First-principles data

At the r2SCAN with spin–orbit coupling level, FePSe in Pmn2₁, no. 31 shows a magnetic anisotropy constant of 0.14 MJ/m³ and a magnetic anisotropy energy of 0.039 meV per magnetic atom.